First-principles data

Calculations on Mn2Er (Cmcm, orthorhombic) with r2SCAN yield a maximum atomic-sphere spin moment excluding 4f moments of 3.83 μB.
Calculations on the (01-12) surface of rhombohedral Bi (R-3m) (ending in Bi over Bi) with r2SCAN+rVV10 yield a shift of the outer Bi atoms toward the vacuum, relative to the slab midplane of -0.31 Å.
With r2SCAN+U, we obtain for MnNaCs2F6 (C2/m, monoclinic) an ω_max of 591 cm⁻¹, a maximum ω_LO(Γ) of 591 cm⁻¹, an average phonon frequency ⟨ω⟩ of 213 cm⁻¹, a Debye temperature Θ_D based on the mean phonon frequency ⟨ω⟩ of 408 K, a largest phonon DOS gap of 102 cm⁻¹ and a vibrational zero-point energy of 39.6 meV per atom.
With r2SCAN+SOC, we obtain for Al3AgPtRu (Amm2, orthorhombic) a V/N of 14.8 Å³ per atom.